Calculated properties

Calculations on a Dy substitutional on Bi in rhombohedral BiBa$_2$SbO$_6$ (growth conditions giving the lowest defect formation energy) with r2SCAN with HSE06 band edges yield an E$_f$(q = 0, E$_F$ = E$_{VBM}$) of 0.21 eV, an E$_f$(q = -1, E$_F$ = E$_{VBM}$) of 3.56 eV and an E$_f$(q = -2, E$_F$ = E$_{VBM}$) of 5.95 eV.